DFT results

- MnBr2 (space group P-3m1): GGA-PBEsol conventional cell volume (3 atoms) 80.73 Å³
- ordered Hg0.5Zn0.5Se0.25Te0.75 (space group P1): N12 conventional cell volume 241.9 Å³, number of atoms in the cell 8
- Mo4PdP5 (space group P6_3/mmc): GGA-PBEsol conventional cell volume 286.6 Å³, number of atoms in the cell 20
- CrB-type NiB: HSE unit-cell volume 62.65 Å³, number of formula units Z 4
- BaMgAg2Si (space group I-4m2): N12 unit-cell volume (Z = 2) 228.6 Å³
- Ba2O(O2) (space group Pbcn): r²SCAN unit cell volume 374.4 Å³, number of atoms in the cell 20
- Pt3Te3SeS2 (space group R3): PET-OMat-S (machine-learned potential) cell volume (hexagonal axes) 609.4 Å³, number of formula units Z 3
- Cu3Sn (space group Immm): GGA-PBEsol unit-cell volume (Z = 2) 110.4 Å³, volume per atom 13.80 Å³
- VCrF6 (space group R-3): GGA-PBEsol conventional cell volume (hexagonal axes) 285.5 Å³, number of formula units Z 3
- Ta2Mo5 (space group I4/mmm): GGA-PBEsol cell volume V (14 atoms) 222.9 Å³
- Ag2InAsS4 (space group Fmm2): PET-MAD-S 1.6 (machine-learned potential) volume of the unit cell 754.7 Å³, number of atoms in the cell 32, volume per atom 23.58 Å³
- Ag2HfS3 (space group Cmce): r²SCAN cell volume V 975.8 Å³, number of formula units Z 8, volume per atom 20.33 Å³